Calculated properties

According to r²SCAN+U, Cu₂FeSbO₆ (#1) has an n-type DOS effective mass of 14 m_e, a N_c at 300 K of 1.3e+21 cm^-3, a ΔE to next CB (same spin) of 0.08 eV, a hole mass of 4.8 m_e, a m_h* (DOS) of 5.3 m_e and an effective valence band density of states (300 K) of 3e+20 cm^-3.